Calculated properties

formula; space group; case; method; remark; result; experimental value
La2TeS2; P-3m1; -; r2SCAN+rVV10; -; "nearest neighbours (La–S) 2.83 Å; nearest neighbours (La–Te) 3.42 Å"; -
Ca4N2Se; Cmcm; -; r2SCAN; -; "electron Frohlich coupling 1.51; electron polaron binding 65 meV; electron polaron mass 0.58 m_e; hole Frohlich coupling 2.88; hole polaron binding 129 meV; hole polaron mass 3.4 m_e"; -
Ba3Pt2Zn2As4; P-3m1; -; r2SCAN+rVV10; -; states at the Fermi level 0.46 per eV per atom; -
Co4BaSb2O12; I4/m; -; r2SCAN with spin–orbit coupling; -; "valence spin splitting 0.00 meV; valence spin splitting coefficient α 0.00 eV Å; conduction spin splitting 0.00 meV; conduction spin splitting coefficient α 0.00 eV Å"; -
type-I clathrate Au3Ba4Ge20; -; -; AM05; -; lattice constant a 10.791 Å; a = 10.797 Å (clathrate type I, 298 K)
Ni6Si2B; P-62m; -; r2SCAN; has imaginary modes; "most imaginary phonon frequency -14 cm-1; highest phonon frequency 651 cm-1"; -
khibinskite (ZrK2Si2O7); -; -; r2SCAN; -; "mean Bader charge (K) 0.87 e; mean Bader charge (Zr) 2.78 e; mean Bader charge (Si) 3.32 e; mean Bader charge (O) -1.59 e"; -
AlEuSr2; P4mm; -; PBEsol; -; magnetic moment 1.8 μB/atom; -
Ta3Sb2S6; P63/mcm; 121Sb Mössbauer spectrum; r2SCAN; -; "isomer shift against InSb (Sb) -5.25 mm/s; quadrupole coupling (Sb) -13.58 mm/s; field gradient Vzz (Sb) 31.0 ×10²¹ V/m²; field gradient's asymmetry (Sb) 0.00"; -
magnesium scandium selenide spinel; -; point defect Li_{Mg}, at the defect's most favorable μ limit; r2SCAN with HSE06 band edges; -; formation energy with Fermi level in mid gap 0.05 eV; -
Al2SrAs2O7; R32; absolute temperature 600 K; r2SCAN; -; "frequency below which heat is carried in 100 nm grains (50%) 67 cm-1; frequency below which heat is carried in 100 nm grains (90%) 280 cm-1"; -
P63/mmc TaS2(0001) on R-3m CdCl2(0001); -; -; r2SCAN+rVV10; -; "shortest distance across 3.46 Å; interface dipole 0.10 eV"; -